First-principles data

According to r²SCAN, B2 RuSi has an isochoric heat capacity (50 K) of 4.8 J/(mol K), an isochoric heat capacity (100 K) of 20.0 J/(mol K), an isochoric heat capacity (200 K) of 37.8 J/(mol K), an isochoric heat capacity (298 K) of 43.8 J/(mol K), an isochoric heat capacity (600 K) of 48.2 J/(mol K) and an isochoric heat capacity (1000 K) of 49.2 J/(mol K).

According to r²SCAN, SnMg2Ag3S6 in C2/m, #12 has an energy above hull of 69 meV/atom, a cohesive energy of 3.43 eV/atom, a states at Fermi level of 0.49 per eV per atom, an unenhanced Sommerfeld coefficient of 13.8 mJ/(mol K²), a density of 4.97 g/cm³ and a formation energy with spin-orbit coupling of -0.674 eV/atom.

At the PBEsol+DMFT level, CoHf2N2 in I4/mmm, #139 shows an electronic heat capacity coefficient γ of 7.715 mJ/(mol K²).

According to r²SCAN, Rh5InS8 in F-43m, #216 has an energy above hull of 57 meV/atom, a cohesive energy of 4.39 eV/atom, a states at Fermi level of 0.11 per eV per atom, an unenhanced Sommerfeld coefficient of 3.6 mJ/(mol K²) and a density of 5.80 g/cm³.

According to r²SCAN, PtFe2 in C2/m, #12 has an energy above hull of 43 meV/atom, a cohesive energy of 5.21 eV/atom, a states at Fermi level of 0.61 per eV per atom, an unenhanced Sommerfeld coefficient of 4.29 mJ/(mol K²), a density of 12.65 g/cm³ and a formation energy with spin-orbit coupling of -0.202 eV/atom.

According to PBEsol+DMFT, Ga3RuAl2 in R-3m, #166 has an electronic heat capacity coefficient γ of 7.662 mJ/(mol K²).

According to PBEsol+DMFT, MoCu3Se4 in P-43m has an electronic heat capacity coefficient γ of 27.176 mJ/(mol K²).

According to PBEsol+DMFT, Co4Pt5Cu in P4/mmm has an electronic heat capacity coefficient γ of 169.5 mJ/(mol K²).

According to r2SCAN+rVV10, quasi-harmonic to first order, at constant pressure, with the electrons' part, if any, Zr3Ag4Zn2 in Cccm has a heat capacity at constant pressure at 300 K by r2SCAN of 223.2 J/(mol K).

According to r²SCAN, Zn2MgLa4 in R-3m, #166 has an energy above hull of 76 meV/atom, a cohesive energy of 3.07 eV/atom, a states at Fermi level of 1.02 per eV per atom, an unenhanced Sommerfeld coefficient of 16.87 mJ/(mol K²) and a density of 5.69 g/cm³.

According to r2SCAN, harmonic, at constant volume, Hf2RbN3 in I4/mmm, #139 has a harmonic heat capacity at 298 K by r2SCAN of 119.4 J/(mol K).

At the r2SCAN+rVV10 level, a-AlHfLuOx (Al:Hf:Lu = 74:16:10) (remark: a learned potential made the glass) shows a vibrational entropy at 300 K of 1.86 k_B per atom and a zero-point energy of 83.7 meV/atom.

At the r²SCAN level, Sn8MgSr2 in P4/mmm, #123 shows an energy above hull of 127 meV/atom, a cohesive energy of 3.09 eV/atom, a states at Fermi level of 0.55 per eV per atom, an unenhanced Sommerfeld coefficient of 14.3 mJ/(mol K²), a density of 6.13 g/cm³ and a formation energy with spin-orbit coupling of -0.239 eV/atom.

According to r²SCAN, Ba4AgSb3O12 in Im-3m has a vibrational entropy (50 K) of 52 J/(mol K), a vibrational entropy (100 K) of 172 J/(mol K), a vibrational entropy (200 K) of 378 J/(mol K), a vibrational entropy (298 K) of 534 J/(mol K), a vibrational entropy (600 K) of 848 J/(mol K) and a vibrational entropy (1000 K) of 1094 J/(mol K).

At the r2SCAN+rVV10 level, PdCo2Te6 in P-31m, #162 shows an energy above hull of 7 meV/atom, a cohesive energy of 3.51 eV/atom, a states at Fermi level of 0.45 per eV per atom, an unenhanced Sommerfeld coefficient of 9.54 mJ/(mol K²), a density of 7.91 g/cm³ and a formation energy with spin-orbit coupling of -0.237 eV/atom.

According to r²SCAN, SnFe3Ta2 in P63/mmc, #194 has an energy above hull of 49 meV/atom, a cohesive energy of 5.55 eV/atom, a states at Fermi level of 0.71 per eV per atom, an unenhanced Sommerfeld coefficient of 10.02 mJ/(mol K²), a density of 12.01 g/cm³ and a formation energy with spin-orbit coupling of -0.029 eV/atom.

According to r²SCAN, LaAlSi in I-4m2 has an energy above hull of 34 meV/atom, a cohesive energy of 4.77 eV/atom, a states at Fermi level of 0.17 per eV per atom, an unenhanced Sommerfeld coefficient of 1.23 mJ/(mol K²) and a density of 4.66 g/cm³.

At the PBEsol level, MgPb2Se3 in P-3m1, #164 shows a lowest optical phonon at the zone centre (negative if imaginary) of 50.77 cm⁻¹, a mean linear thermal expansion coefficient at 300 K of 17.85 10⁻⁶/K, a thermal expansion coefficient across the c axis at 300 K of 15.91 10⁻⁶/K, a thermal expansion coefficient along the c axis at 300 K of 21.74 10⁻⁶/K, a mean Grüneisen parameter at 300 K of 1.949 and a heat capacity at constant pressure at 300 K of 150.48 J/(mol K).

At the PBEsol+DMFT level, Nb3Te4 in P63/m shows an electronic heat capacity coefficient γ of 11.795 mJ/(mol K²). Experiment gives Nb3Te4 (P63/m) a Sommerfeld coefficient of 18.69 mJ/(mol K²).

According to r²SCAN, Gd4Zr3O12 in P1 has an isochoric heat capacity (50 K) of 61 J/(mol K), an isochoric heat capacity (100 K) of 162 J/(mol K), an isochoric heat capacity (200 K) of 306 J/(mol K), an isochoric heat capacity (298 K) of 378 J/(mol K), an isochoric heat capacity (600 K) of 445 J/(mol K) and an isochoric heat capacity (1000 K) of 464 J/(mol K).

At the r²SCAN level, Ag6LaSr2 in P6/mmm, #191 shows an energy above hull of 22 meV/atom, a cohesive energy of 3.02 eV/atom, a states at Fermi level of 0.49 per eV per atom, an unenhanced Sommerfeld coefficient of 10.35 mJ/(mol K²) and a density of 6.83 g/cm³.

At the r²SCAN level, Ba6PdAg in P-31c shows an energy above hull of 14 meV/atom, a cohesive energy of 2.63 eV/atom, a states at Fermi level of 0.71 per eV per atom, an unenhanced Sommerfeld coefficient of 13.44 mJ/(mol K²) and a density of 4.02 g/cm³.

According to r²SCAN, Au4ZnGa in Cmc21 has an energy above hull of 34 meV/atom, a cohesive energy of 3.14 eV/atom, a states at Fermi level of 0.24 per eV per atom, an unenhanced Sommerfeld coefficient of 3.42 mJ/(mol K²), a density of 14.65 g/cm³ and a formation energy with spin-orbit coupling of -0.143 eV/atom.

At the r²SCAN level, Al8RhSc2 in P4/mmm, #123 shows an energy above hull of 1 meV/atom, a cohesive energy of 4.44 eV/atom, a states at Fermi level of 0.29 per eV per atom, an unenhanced Sommerfeld coefficient of 7.5 mJ/(mol K²) and a density of 3.64 g/cm³.